r²SCAN run on LiSrAlP₂ [I4̄m2, #119] finished: cell volume V (10 atoms) = 197.8 Å³, volume per atom = 19.78 Å³
MS2 run on NaCaCdSb [F4̄3m, #216] finished: volume of the conventional unit cell (Z = 4) = 430.4 Å³, volume per atom = 26.90 Å³
r²SCAN run on Cu₂SiO₃ [Cmc2₁, #36] finished: unit-cell volume = 322.3 Å³, number of formula units Z = 4
HSE run on ordered MgGe₀.₅Si₀.₅N₂ [Pmn2₁, #31] finished: unit cell volume = 177.2 Å³, number of atoms in the cell = 16, volume per atom = 11.08 Å³
r2SCAN+U run on NaBaFeRhO₆ [R3, #146] finished: volume of the unit cell (hexagonal axes) = 361.8 Å³, number of formula units Z = 3
GGA-PBEsol run on testibiopalladite (PdSbTe) finished: volume of the conventional unit cell = 278.5 Å³, number of formula units Z = 4
r²SCAN run on ZrTaN₃ [Pnma, #62] finished: volume of the unit cell = 214.6 Å³, number of atoms in the cell = 20
PBE+U run on VP₃O₉ [Cc, #9] finished: unit-cell volume (52 atoms) = 683.3 Å³
PET-OMat-S+D3(BJ) (machine-learned potential) run on CsKMgSe₂ [P4̄m2, #115] finished: volume of the conventional unit cell (Z = 1) = 167.4 Å³, volume per atom = 33.49 Å³
r²SCAN run on Mg₂Co₃Ni₉P₇ [P6̄, #174] finished: volume of the conventional unit cell = 245.3 Å³, number of atoms in the cell = 21
rigid-ion Morse (force field) run on ordered Ba₀.₅Ca₀.₅O [Pmma, #51] finished: volume of the unit cell = 140.8 Å³, number of atoms in the cell = 8
r2SCAN0 run on NaGaTe2 [I-42d] finished: cell volume V (Z = 4) = 532.8 Å³, volume per atom = 33.30 Å³
r²SCAN run on ThAsSe [P2₁/c, #14] finished: unit-cell volume (Z = 4) = 295.1 Å³
HSE run on SrAg2Se2 [P-3m1] finished: cell volume V (Z = 1) = 125.1 Å³
r2SCAN-L run on Ag₂CdBr₂I₂ [P1, #1] finished: volume of the unit cell (7 atoms) = 245.1 Å³
r2SCAN+rVV10 run on Cu₂WTe₄ [I4̄2m, #121] finished: unit-cell volume (Z = 2) = 389.3 Å³
r²SCAN run on NaGaSiO4 [P63] finished: unit cell volume (42 atoms) = 543.1 Å³
r2SCAN+rVV10 run on SrCdGa3 [I-4m2] finished: volume of the conventional unit cell (10 atoms) = 217.6 Å³, volume per atom = 21.76 Å³
HSE run on AgCuGa4 [P4/mmm] finished: cell volume V = 107.3 Å³, number of atoms in the cell = 6, volume per atom = 17.89 Å³
r²SCAN run on Mg6SSeTe4 [P3m1] finished: unit cell volume = 364.8 Å³, number of formula units Z = 1
PET-OMAD-S (machine-learned potential) run on Hf3ZrO8 [Amm2] finished: cell volume V = 262.1 Å³, number of atoms in the cell = 24, volume per atom = 10.92 Å³
MACE-MPA-0 (machine-learned potential) run on Al₂AuZn₃ [R3̄m, #166] finished: cell volume (hexagonal axes, Z = 3) = 296.8 Å³
r²SCAN run on HfPd2Zn [Fm-3m] finished: unit-cell volume = 256.2 Å³, number of formula units Z = 4, volume per atom = 16.01 Å³
r2SCAN+D4 run on C₅H₈N₂BrCl [Cmcm, #63] finished: conventional cell volume (Z = 4) = 784.0 Å³, volume per atom = 11.53 Å³
r²SCAN run on Mg₃AlSn₂ [Cmmm, #65] finished: cell volume V (12 atoms) = 261.1 Å³
HSE run on ordered Hf₂TiSi₁.₅Ge₀.₅ [Amm2, #38] finished: cell volume V (20 atoms) = 346.2 Å³
r²SCAN run on ordered Mg₀.₇₅Zn₀.₂₅O [Pmmm, #47] finished: cell volume V = 74.99 Å³, number of atoms in the cell = 8
r2SCAN+U run on Rb₂NaCeBr₆ [P2₁/c, #14] finished: unit-cell volume = 728.0 Å³, number of formula units Z = 2
r²SCAN run on Co3Ga2In2 [R-3m] finished: cell volume (hexagonal axes) = 310.2 Å³, number of atoms in the cell = 21
GGA-PBE run on HFeS₂ [Cmcm, #63] (remark: doubtful) finished: unit cell volume = 222.9 Å³, number of atoms in the cell = 16, volume per atom = 13.93 Å³
MACE-MPA-0 (machine-learned potential) run on La3Y3Zn3AlIn2 [Imm2] finished: unit cell volume (Z = 2) = 634.3 Å³
GGA-PBEsol run on AgGa₂AsTe₂ [I4̄m2, #119] finished: volume of the unit cell (Z = 2) = 328.3 Å³